{"formula": "CdI2-type SiS2", "case": "shear strain of +6.75% between the [0001] and [11-20] directions", "xc": "vdW-DF2", "remark": "doubtful", "hole mass (harmonic mean over directions) [m_e]": 1.076}
{"formula": "tetragonal NbMoW2", "sg": "P4/mmm, no. 123", "xc": "hybrid DFT (HSE06)", "density of states within about 0.4 eV of the Fermi level [states/eV per atom]": 0.320, "highest zone-centre vibration of the computed cell [cm⁻¹]": 278.3, "energy of mixing from NbW3 and NbMo3 in the P4/mmm structure [meV/atom]": 17.81}